Calculated properties

Formula; Space group; Theory; Density of states at the Fermi level [per eV per atom]
Sc2Zn3In3; Pm; DFT (r2SCAN); 0.33
Ba5Pd2Au5; C2/m; DFT (r2SCAN); 0.52